Compound, Symmetry, Case, Functional, Remark, Result
KN3O4, P21/c, -, r2SCAN meta-GGA, -, nearest-neighbour bond length d(N–O) 1.23 Å; shortest N–N distance 1.35 Å; nearest-neighbour bond length d(K–O) 2.81 Å
AlAu4Mn, C2/m, -, r2SCAN meta-GGA, -, C46 2.7 GPa
IrLaO3, Pnma, -, r²SCAN shifted to the HSE06 gap, -, calculated onset–gap separation (E_onset − E_gap) 0.32 eV; energy at which direct absorption first reaches 10 per micrometre 2.89 eV; coefficient of direct absorption for 589 nm light 0.00 per μm; ideal PCE at 0.5 μm absorber thickness (direct transitions only) 9.8 %
At2Br5Ca2Cs3, I4/mmm, -, r²SCAN+rVV10, -, V_zz(Ca) 0.19 ×10²¹ V/m²; η_Q(Ca) 0.00; size of the Ca NMR quadrupolar coupling C_Q 0.187 MHz; highest-frequency Ca NQR line 0.040 MHz; V_zz(At) 14.7 ×10²¹ V/m²; η_Q(At) 0.00
CdSe7Y4, Cm, at the lattice parameters of MgY4Se7, HSE06 hybrid DFT, -, calculated E_g^dir 1.928 eV
Cu2S4W, P-42m, -, r²SCAN and r²SCAN+rVV10, -, highest polar longitudinal optical phonon frequency 456 cm-1
K3O6Sc2Tl, C2/m, -, HSE06 hybrid DFT, -, calculated E_g (direct) 3.82 eV; bandgap calculated with spin–orbit coupling (SOC) 3.73 eV; calculated min. direct gap (incl. SOC) 3.81 eV
Ti4Zn2O, C2/m, -, GGA-PBEsol, -, atomic volume 13.8 Å3/atom
AuCsSn2, Fd-3m, (100)-oriented surface, r2SCAN meta-GGA, -, work function Φ 3.01 eV
Br6HfSr, C2/m, -, r²SCAN+rVV10, -, average partial charge on strontium by Bader partitioning 1.61 e; average partial charge on hafnium by Bader partitioning 2.33 e; average partial charge on bromine by Bader partitioning -0.66 e
melt-quenched amorphous Ni0.75Cu0.17Si0.08, -, -, r2SCAN meta-GGA, a learned potential made the glass; some cells are partly ordered, mass density (ρ) 8.66 g/cc
Sr2InSbO6, P21/c, -, r2SCAN meta-GGA, -, centre of the most intense infrared absorption band 625 cm-1; highest infrared intensity among the vibrational modes 909 km/mol; combined IR intensity of all vibrational modes 7079 km/mol; highest polar longitudinal optical phonon frequency 726 cm-1